First-principles data

| Compound | Symmetry | Method | Remark | Result |
|---|---|---|---|---|
| C8H12S4 | P-1 | r2SCAN+D3(BJ) | - | unit-cell volume (24 atoms) 263.7 Å³ |
| orthorhombic Ta3Co5 | Cmmm, no. 65 | EAM (force field) | doubtful: it relaxed to a cell whose proportions differ from the given one's by over 8% | conventional cell volume 208.8 Å³; number of atoms in the cell 16 |
| monoclinic HfTi5N6 | C2/m, no. 12 | r²SCAN | - | cell volume 237.1 Å³; number of atoms in the cell 24 |
| chalcopyrite CuGaS2 | - | r2SCAN+rVV10 | - | unit-cell volume 293.9 Å³; number of atoms in the cell 16 |